At the PET-OMat-S (machine-learned potential) level, Ca<sub>2</sub>Zn<sub>2</sub>S<sub>3</sub>Se in Pm, no. 6 shows a conventional cell volume of 201.1 Å³, a number of atoms in the cell of 8 and a volume per atom of 25.14 Å³. At the r²SCAN level, BaFeSn in P4/nmm, no. 129 shows a conventional cell volume of 177.7 Å³, a number of atoms in the cell of 6 and a volume per atom of 29.61 Å³. According to PET-OMat-S (machine-learned potential), Ni2Cu3Al3 in P4mm has a conventional cell volume of 100.7 Å³ and a number of formula units Z of 1. According to HSE, zircon-type NbBO<sub>4</sub> has a conventional cell volume of 210.7 Å³, a number of formula units Z of 4 and a volume per atom of 8.780 Å³. According to SCAN, Zn3Se2Te in I-4m2 has a conventional cell volume of 290.8 Å³ and a number of formula units Z of 2. At the r²SCAN level, Au4InSnSb2 in Fmmm shows a conventional cell volume of 738.2 Å³ and a number of formula units Z of 4. At the r2SCAN+rVV10 level, CuZrTaS<sub>5</sub> in P2<sub>1</sub>/m, no. 11 shows a conventional cell volume (Z = 2) of 331.5 Å³. At the r²SCAN level, Cs<sub>2</sub>TlCuGeTe<sub>4</sub> in P2<sub>1</sub>2<sub>1</sub>2<sub>1</sub>, no. 19 shows a conventional cell volume (36 atoms) of 1362 Å³. According to PET-OMat-S (machine-learned potential), InBP<sub>2</sub> in R3m, no. 160 has a conventional cell volume (hexagonal axes, 12 atoms) of 219.4 Å³. According to GGA-PBEsol, Sc2S3 in Fddd has a conventional cell volume (Z = 16) of 1640 Å³ and a volume per atom of 20.50 Å³. At the MACE-MPA-0+D3(BJ) (machine-learned potential) level, BeZn<sub>3</sub>Se<sub>4</sub> in P-43m, no. 215 shows a conventional cell volume of 169.6 Å³ and a number of formula units Z of 1. At the BLYP level, InZrAg in P6<sub>3</sub>/mmc, no. 194 shows a conventional cell volume (6 atoms) of 131.7 Å³. At the r2SCAN+U+rVV10 level, CuCoO(AsO<sub>4</sub>) in C2/m, no. 12 shows a conventional cell volume (32 atoms) of 387.8 Å³ and a volume per atom of 12.12 Å³. At the PET-OMat-S (machine-learned potential) level, VCr3C4 in Pmmm shows a conventional cell volume of 68.57 Å³ and a number of formula units Z of 1. At the GGA-PBEsol level, Si<sub>7</sub>C in Amm2, no. 38 shows a conventional cell volume (16 atoms) of 276.4 Å³. According to GGA-PBE, TiMoC2 in R-3m has a conventional cell volume (hexagonal axes, Z = 3) of 122.6 Å³.